Cu₁₅Sb₄BS₂₀ (I-4) was studied in r2SCAN meta-GGA, where its net moment equals 0.00 μB/formula unit.

Cs₂CuO₃ (Cmcm) was studied in r2SCAN meta-GGA, where its net moment equals 0.00 μB/formula unit.

Within r2SCAN meta-GGA, CsRbHf₆O₁₃ (Cm) is found to have a net moment of 0.00 μB/formula unit.

Gd₂O₂(SO₄) (C2/c) was studied in r2SCAN meta-GGA, where its net moment equals 0.00 μB/formula unit.

Within HSE06 hybrid DFT, Cu2BeSiTe4 (I-4) is found to have a net moment of 0.00 μB/formula unit.

Lu₂₄Cu₂₃ScO₇₂ (P-1) was studied in r2SCAN+U, where its net moment equals 0.00 μB/formula unit.

Within r2SCAN meta-GGA, ReRuOsB6 (P-3m1) is found to have a net moment of 0.00 μB/formula unit.

Within r2SCAN meta-GGA, La₃Os₂O₁₀ (C2/m) is found to have a net moment of 0.00 μB/formula unit.